Crystal  Symmetry  Functional  Remark  Result
FeIrGa  P-62m  r2SCAN meta-GGA  -  net magnetic moment 3.45 μB/formula unit
Nb2WVO8  Pmmm, no. 47  r2SCAN meta-GGA  another spin order may be lower  net magnetic moment 2.95 μB per formula unit